Simulation summary

| formula | symmetry | case | method | remark | no-phonon line energy for electron trapping by the defect in charge state -1 [eV] | Franck–Condon shift for electron capture at charge -1 [eV] | average phonon energy ⟨ħω⟩ for electron trapping at a defect of charge -1 [meV] | lower limit of the Huang-Rhys parameter for electron capture at q = -1 | classical energy barrier to non-radiative electron capture by the defect in charge state -1 [eV] | emission peak energy for radiative electron capture in charge state -1 [eV] |
|---|---|---|---|---|---|---|---|---|---|---|
| Ca2Al2O5 | Fmmm | Ca vacancy | r2SCAN with HSE06 band edges | further charges may be stable | 3.76 | 1.10 | 70 | 15.7 | 1.61 | 2.66 |